With hybrid DFT (HSE06), we obtain for the F_O defect in Y₃Ga₅O₁₂ garnet (remark: further charges may be stable) a transition level above valence band (+1/-1) of 5.22 eV and a transition level below conduction band (+1/-1) of 0.12 eV. Calculations on KPb₂MnBr₈ (P2/m, No. 10) with r²SCAN+U+rVV10 yield a states at the Fermi level per eV per atom of its element (Pb 6s) of 0.25, a states at the Fermi level per eV per atom of its element (Pb 6p) of 0.023, a states at the Fermi level per eV per atom of its element (Mn 3d) of 0.31 and a states at the Fermi level per eV per atom of its element (Br 4p) of 0.37. With DFT (r2SCAN), we obtain for Rb₂Li₃GaO₄ (Ibam, No. 72) an electrons per atom (filled shells, Rb 4p) of 5.9, a band centre from the valence band top (filled shells, Rb 4p) of -9.88 eV, an electrons per atom (filled shells, Ga 4s) of 0.5, a band centre from the valence band top (filled shells, Ga 4s) of -4.36 eV, an electrons per atom (filled shells, Ga 4p) of 0.9 and a band centre from the valence band top (filled shells, Ga 4p) of -2.31 eV. With DFT (r2SCAN), we obtain for Sr₂Ag₂Al₃ (C2/m, No. 12) an interband ε2 (0.5 eV) of 51, an interband ε2 (0.75 eV) of 33, an interband ε2 (1 eV) of 24, an interband ε2 (1.25 eV) of 22, an interband ε2 (1.5 eV) of 21 and an interband ε2 (2 eV) of 17. With DFT (r2SCAN), we obtain for the (101̄4) face of BaNi₂Ga (R3̄m, No. 166) (terminated by Ni over BaGa) a tensile surface stress averaged over directions of 0.7 N/m. With r²SCAN+rVV10, we obtain for GeVTe3 (R-3) a sizes of spin moments (with spin-orbit coupling, V) of 2.03 μB. With hybrid DFT (HSE06), we obtain for Bi₂MoO₄(TeO₃)₂ (C2/c, No. 15) a calculated layer band gap of 3.83 eV. With r²SCAN+U, we obtain for FeScTeO₆ (P4₂nm, No. 102) a mean Bader charge (Fe) of 2.00 e, a mean Bader charge (Sc) of 2.16 e, a mean Bader charge (Te) of 3.47 e and a mean Bader charge (O) of -1.27 e. Calculations on Ti₂IrCu (Cmcm, No. 63) with DFT (r2SCAN) yield a colour CIELAB (L*) of 75, a colour CIELAB (a*) of 5, a colour CIELAB (b*) of 11 and a colour CIELAB (C*) of 12. Calculations on La₂TiPd₃Sn₄ (P4̄m2, No. 115) with DFT (r2SCAN) yield a quadrupole coupling size (Ti) of 5.41 MHz and a highest NQR line (Ti) of 1.16 MHz. With DFT (r2SCAN), we obtain for CaAgSn₂S₄ (P2/m, No. 10) an elastic constant (C11) of 91.0 GPa, an elastic constant (C12) of 39.2 GPa, an elastic constant (C13) of 50.0 GPa, an elastic constant (C22) of 104 GPa, an elastic constant (C23) of 47.2 GPa and an elastic constant (C33) of 97.3 GPa. Calculations on Zr₂NbGa (P4/mmm, No. 123) with DFT (r2SCAN) yield a permittivity at 633 nm (ε1) of 1.2 and a permittivity at 633 nm (ε2) of 22. With hybrid DFT (HSE06), we obtain for Ho₅YN₆ (C2/m, No. 12) (remark: 4f levels left out) a calculated band gap of 0.9 eV. Calculations on alpha-BaZrP2O8 (C2/m) with HSE06+BSE yield a binding energy of the lowest direct exciton of 1.353 eV, an energy of the lowest bright exciton of 5.097 eV and a refractive index at 589 nm with excitons of 1.778. With DFT (r2SCAN), we obtain for Tm4Ni13C4 (Cmmm) an elastic constant (C11) of 300 GPa, an elastic constant (C12) of 143 GPa, an elastic constant (C13) of 104 GPa, an elastic constant (C22) of 280 GPa, an elastic constant (C23) of 117 GPa and an elastic constant (C33) of 295 GPa. Calculations on Rb₂PdICl₃ (Amm2, No. 38) with r²SCAN+rVV10 shifted to the HSE06 gap yield a refractive index at long wavelengths of 1.82, an electronic permittivity of 3.32, a refractive index at 589 nm of 1.90, a birefringence at long wavelengths of 0.290, a birefringence at 589 nm of 0.373 and an onset of direct absorption at 1 per μm of 2.94 eV.